formula  space group  method  remark  ΔHf [eV per atom]
Cr4Ti5GeO18  P1  HSEsol  -  -2.80
NdRe4Si2  Pnnm  DFT (r2SCAN)  -  -0.49
Y6Te2Se  C2/m  r2SCAN+rVV10  -  -1.15
Zn3SbI3  Pm  r2SCAN+rVV10  -  -0.43
In₂Ga₂SSe₃  R3m, #160  MACE-MPA-0 (machine-learned potential)  doubtful: it includes the strain energy of another functional's geometry  -0.52
CdMg₂S₂O  Cm, #8  DFT (PBEsol)  -  -1.41
PbWF6  I4/m  DFT (r2SCAN)  -  -2.42
La₈GaBi₅  I-4, #82  r2SCAN+rVV10  -  -1.04
NaBa₅As₂O  I4/mcm, #140  r2SCAN+rVV10  -  -1.33
Cu₃SiSe₄  I-42m, #121  DFT (r2SCAN)  -  -0.36
Cu2MnGeO4  C222  r2SCAN+U  -  -1.37
Mn₅ZnGa₂  I4/mmm, #139  DFT (r2SCAN)  doubtful  -0.09
C₂₄H₃₆N₂O₄S₂  P-1, #2  r2SCAN+rVV10  -  -0.19